crystal; symmetry; functional; result
Ni2FeSe6; C2/m, No. 12; r2SCAN+rVV10; "hull distance 42 meV/atom; cohesion energy 3.74 eV/atom; volumetric mass density 6.44 g/cc"
CsRbAgP; P21/m, No. 11; r2SCAN+rVV10; "hull distance 2 meV/atom; cohesion energy 2.50 eV/atom; volumetric mass density 4.62 g/cc"
CsTlPuO4; Imma, No. 74; r2SCAN+U; "hull distance 116 meV/atom; volumetric mass density 7.12 g/cc"
C2H6Zn; P21/c, No. 14; r2SCAN+rVV10; "hull distance 157 meV/atom; cohesion energy 3.52 eV/atom; volumetric mass density 1.92 g/cc"